First-principles data

- rhombohedral PrAlO3(10-14) grown on cubic SrO(100), fit 2: r2SCAN+rVV10 work of interfacial separation 0.712 J m-2, smallest cross-interface atomic separation 2.33 Å, interface dipole (ID) 1.36 eV
- film of Cu3Au(111) on Sr-terminated SrVO3(001): r2SCAN+rVV10 work of separation (WoS) 1.10 J m-2, metal–substrate work of adhesion Wa (not exceeding 2σ_metal) 1.10 J m-2, wetting angle θ 109 °